Computed values

Within DFT (PBE), α-quartz SiO2 (space group P3221) is found to have a volume of the unit cell of 120.9 Å³, a number of atoms in the cell of 9 and a volume per atom of 13.43 Å³.
Within DFT (r2SCAN), the calcium beryllium selenide CaBeSe2 (space group Cm) is found to have a unit cell volume (16 atoms) of 372.0 Å³ and a volume per atom of 23.25 Å³.
Within r2SCAN+rVV10, the potassium thallium arsenide K3Tl3As2 (space group P-62m) is found to have a unit-cell volume of 265.1 Å³ and a number of atoms in the cell of 8.
Within DFT (r2SCAN), SmScGe2O7 (space group C2) is found to have a cell volume V of 293.3 Å³ and a number of atoms in the cell of 22.
Within hybrid DFT (HSE06), Cu4Cd2SiGeS8 (space group Pm) is found to have a volume of the unit cell of 317.1 Å³, a number of atoms in the cell of 16 and a volume per atom of 19.82 Å³.
the hafnium carbide HfC (space group P6_3/mmc) was studied in CHGNet 0.3.0 (machine-learned potential), where its conventional cell volume (4 atoms) equals 52.91 Å³.
Within r2SCAN+rVV10, NaGaSeS (space group I2_12_12_1) is found to have a volume of the conventional unit cell (16 atoms) of 382.6 Å³.
Within r2SCAN+U+rVV10, the silver nickel chloride AgNiCl4 (space group P2/m) is found to have a unit-cell volume of 129.8 Å³, a number of atoms in the cell of 6 and a volume per atom of 21.63 Å³.
Within DFT (PBEsol), the yttrium gallium nitride Y5Ga3N8 (space group C222) is found to have a volume of the conventional unit cell (Z = 2) of 407.9 Å³.
InGaAlAs3 (space group Cm) was studied in PET-OMAD-S (machine-learned potential), where its cell volume V (12 atoms) equals 293.9 Å³.
the niobium ruthenium oxide NbRuO4 (space group Cmmm) was studied in PET-OMat-S (machine-learned potential), where its conventional cell volume equals 138.6 Å³ and its number of atoms in the cell equals 12.
Within DFT (PBEsol), the titanium tantalum gallium carbide Ti3TaGa2C2 (space group P3m1) is found to have a cell volume V (8 atoms) of 107.7 Å³.
cabriite (Pd2CuSn) was studied in DFT (PBEsol), where its unit cell volume equals 242.0 Å³ and its number of formula units Z equals 4.
Within DFT (r2SCAN), the Co-Zn compound Co4Zn (space group I4/m) is found to have a conventional cell volume of 112.5 Å³ and a number of atoms in the cell of 10.
Within DFT (r2SCAN), the potassium copper palladium fluoride K3CuPd2F9 (space group C2/m) is found to have a unit cell volume of 440.7 Å³, a number of formula units Z of 2 and a volume per atom of 14.69 Å³.
Within DFT (r2SCAN), MoNi4 (space group I4/m) is found to have a volume of the unit cell of 113.3 Å³, a number of formula units Z of 2 and a volume per atom of 11.33 Å³.